Computed values

1. SrCoRuO5 (C2/c, no. 15): r²SCAN+U m(Co) 2.71 μB, m(Ru) -1.45 μB
2. Ba3MgUS6 (R-3c): r²SCAN+rVV10 m(U) 1.90 μB